crystal  space group  case  theory  site-averaged size of the atomic-sphere spin moment on titanium [μ_B]
TiIr0.75Zn2.25  Pm-3m  random alloy  r²SCAN  0.24